Calculated properties

- NaNbO6Rh2 (Pnma, orthorhombic): r2SCAN+rVV10 calculated bandgap energy 1.38 eV
- RbICl6 (R-3m): HLE16 calculated bandgap energy 2.18 eV
- Mo2S4Se2W (P3m1, trigonal): GW (G0W0 from r2SCAN) calculated bandgap energy 1.22 eV
- HgPtTeO6 (P-31c): r²SCAN calculated bandgap energy 1.10 eV